Simulation summary

| Crystal | Symmetry | Functional | Remark | Result |
|---|---|---|---|---|
| Y2CuGa3 intermetallic | Pmm2 | r²SCAN | - | interband ε2 (0.5 eV) 53; interband ε2 (0.75 eV) 24; interband ε2 (1 eV) 17; interband ε2 (1.25 eV) 16; interband ε2 (1.5 eV) 22; interband ε2 (2 eV) 14 |
| CaLa2Cu intermetallic | P4/mmm | r²SCAN | - | permittivity at 633 nm (ε1) -7.6; permittivity at 633 nm (ε2) 14 |
| MnAu2Al intermetallic | P4/mmm | TM | not the ground state | density of states within about 0.4 eV of the Fermi level 0.471 states/eV per atom; spin polarisation near the Fermi level -33.30 %; largest spin moment on one atom 3.891 μB |
| Mg3Pd4Al2 | P-3m1 | r²SCAN | - | formation energy -0.73 eV/atom |